Simulation summary

Ca₃MgSe₄ in Pm-3m / PBEsol / unit cell volume: 193.9 Å³ / number of formula units Z: 1
CaZn₇O₈ in P3m1 / SevenNet-l3i5 (machine-learned potential) / unit cell volume: 208.1 Å³ / number of formula units Z: 1
CaYAlGeO₆ in P2₁ / r²SCAN / unit cell volume: 205.8 Å³ / number of atoms in the cell: 20
Ti4AgC2I in P-6m2 / r2SCAN+rVV10 / unit cell volume (Z = 1): 119.8 Å³
Sr2Cu3S5 in Immm / PBEsol / unit cell volume (Z = 2): 393.2 Å³
La₃ZnIn₂ in P4/mmm / PET-MAD-S 1.6 (machine-learned potential) / unit cell volume (Z = 1): 172.7 Å³
TaRuAu in I4mm / N12 / unit cell volume (Z = 2): 97.26 Å³
CaMn2NAs in Cmcm / PET-OMat-S (machine-learned potential) (remark: not the ground state) / unit cell volume (Z = 4): 280.8 Å³ / volume per atom: 14.04 Å³
CaLaSn₂O₆ in R32 / LDA / unit cell volume (hexagonal axes): 401.1 Å³ / number of formula units Z: 3
YMgAsO in P4/nmm / MACE-MPA-0 (machine-learned potential) / unit cell volume: 145.7 Å³ / number of atoms in the cell: 8
SrSbBr in Fdd2 / PBEsol / unit cell volume: 802.5 Å³ / number of atoms in the cell: 24
TePCl in P3m1 / PET-MAD-S 1.6+D3(BJ) (machine-learned potential) / unit cell volume: 73.71 Å³ / number of formula units Z: 1
RbKMg2BiSb in Amm2 / SevenNet-0 (machine-learned potential) / unit cell volume: 1710 Å³ / number of atoms in the cell: 48 / volume per atom: 35.62 Å³
SrMgAg2In2 in P-3m1 / MS1 / unit cell volume: 148.9 Å³ / number of formula units Z: 1 / volume per atom: 24.82 Å³
wurtzite ZnS / PBEsol / unit cell volume: 76.83 Å³ / number of atoms in the cell: 4 / volume per atom: 19.21 Å³
BaAgZn₂ in R-3m / r²SCAN / unit cell volume (hexagonal axes, 12 atoms): 307.9 Å³